First-principles data

r2SCAN shifted to the HSE06 gap gives LiTa3Ir4Sb4 (I-42m) a refractive index at long wavelengths of 3.79, an electronic permittivity of 14.4, a refractive index at 589 nm of 4.62, a birefringence at long wavelengths of 0.012, a birefringence at 589 nm of 0.131 and an onset of direct absorption at 1 per μm of 2.06 eV.

r2SCAN+rVV10 predicts that Sr4As3 (Pbam) has a hole mass (along a) of 0.42 m_e, a hole mass (along b) of 1.6 m_e and a hole mass (along c) of 1.8 m_e.